Calculated properties

zinc-blende AlSb(100)/cubic InAs(100), fit 3; hybrid DFT (HSE06) (remark: this method missed its lab check); CBO (AlSb − InAs) 1.51 eV [expt.: the interface of AlSb with InAs: conduction band offset = 1.36 eV (in size, 298 K)]
CrNb3S6 (P6322); DFT (r2SCAN); Cr atomic magnetic moment μ(Cr) 2.84 μ_B
orthorhombic TiSi₃O₈ (#47), neutral O vacancy (VO) (site 4 of 4), 36-atom host supercell; hybrid DFT (HSE06); calculated largest eigenvalue gap in the neighborhood of the Fermi level 2.453 eV; calculated E_gap (HOMO-LUMO) 0.452 eV
Li3TbSc2Se6 (C2/m); DFT (r2SCAN) (remark: 4f levels left out); energy above hull (E_hull) 7 meV/atom; density ρ 4.77 g/cc